HSE06 gives MnPb2 (space group I4/mcm) (remark: not the ground state) a unit-cell volume of 310.8 Å³, a number of atoms in the cell of 12 and a volume per atom of 25.90 Å³.
r2SCAN+rVV10 gives YAlI6 (space group P-1) a unit-cell volume of 662.2 Å³ and a number of formula units Z of 2.
PBE predicts that Ti<sub>2</sub>CN (space group P-3m1) has a unit-cell volume (Z = 1) of 39.83 Å³ and a volume per atom of 9.957 Å³.
PBE+U predicts that CsAg3Co4F12 (space group Amm2) has a unit-cell volume (40 atoms) of 550.8 Å³.
r²SCAN gives Dy<sub>5</sub>S<sub>7</sub> (space group C2/m) a unit-cell volume of 545.3 Å³ and a number of atoms in the cell of 24.
vdW-DF-C09 predicts that ZnAgNiY (space group R3m) has a unit-cell volume (hexagonal axes) of 211.9 Å³, a number of formula units Z of 3 and a volume per atom of 17.65 Å³.
r2SCAN-L gives FeB-type TiSi (space group Pnma) a unit-cell volume of 117.9 Å³ and a number of atoms in the cell of 8.
PBE+D3(BJ) predicts that ZrW<sub>3</sub>Se<sub>8</sub> (space group Pmm2) has a unit-cell volume (Z = 1) of 248.5 Å³ and a volume per atom of 20.71 Å³.
r²SCAN gives Pd<sub>3</sub>Y<sub>2</sub> (space group Immm) a unit-cell volume of 206.1 Å³ and a number of atoms in the cell of 10.
vdW-DF3-opt2 gives Ta3Te4 (space group P63/m) a unit-cell volume (Z = 2) of 359.4 Å³.
PET-OMat-S (machine-learned potential) predicts that AuCrO2 (space group C2/m) (remark: doubtful) has a unit-cell volume (8 atoms) of 100.9 Å³ and a volume per atom of 12.61 Å³.
BEEF-vdW predicts that C<sub>10</sub>H<sub>4</sub>Cl<sub>5</sub>NO<sub>2</sub>S (space group P-1) has a unit-cell volume of 771.8 Å³ and a number of formula units Z of 2.
HSE06+D3 predicts that GaHgAgTe<sub>3</sub> (space group Cc) has a unit-cell volume (Z = 4) of 734.6 Å³.
MACE-MPA-0 (machine-learned potential) predicts that Ge<sub>3</sub>Si<sub>7</sub> (space group R3m) has a unit-cell volume (hexagonal axes) of 637.2 Å³, a number of formula units Z of 3 and a volume per atom of 21.24 Å³.
r2SCAN+rVV10 gives orthoferrosilite (FeSiO<sub>3</sub>) a unit-cell volume (Z = 16) of 861.6 Å³ and a volume per atom of 10.77 Å³.
r2SCAN+rVV10 predicts that FeFr<sub>3</sub>F<sub>6</sub> (space group Fm-3m) has a unit-cell volume of 870.3 Å³ and a number of atoms in the cell of 40.